First-principles data

Calculations on Ti2V4O9 [P-3c1] with Boltzmann equation in r2SCAN+U (remark: without scattering by spins) yield a κ$_L$,max/κ$_L$,min at room temperature from the r²SCAN+U phonon BTE of 1.09, a r2SCAN+U BTE phonon thermal conductivity κ$_{ph}$ in the direction of poorest heat conduction at room temperature of 14.14 W m⁻¹ K⁻¹ and a r2SCAN+U direction-averaged lattice thermal conductivity κ$_L$ at room temperature of 15.0 W m⁻¹ K⁻¹.